First-principles data

Rh2Si/CdS(0001) metal-semiconductor junction by DFT (r2SCAN) → interface energy 1.25 J/m2
ScPd2Ga/BAs(110) metal-semiconductor junction by DFT (r2SCAN) → interface energy 0.95 J/m2
TiRe/c-BN(001) metal-semiconductor junction by DFT (r2SCAN) → interface energy 3.32 J/m2
TiSi2/diamond(111) metal-semiconductor junction by DFT (r2SCAN) → interface energy 2.34 J/m2
Ni2Si/GaP(100) metal-semiconductor junction by DFT (r2SCAN) → interface energy 1.39 J/m2
La3In/CdS(000-1) metal-semiconductor junction by DFT (r2SCAN) → interface energy -3.74 J/m2
ErSi/Si(111) metal-semiconductor junction, with interfacial H by DFT (r2SCAN) → interface energy 0.80 J/m2
LaPb3/GaP(110) metal-semiconductor junction by DFT (r2SCAN) → interface energy 0.26 J/m2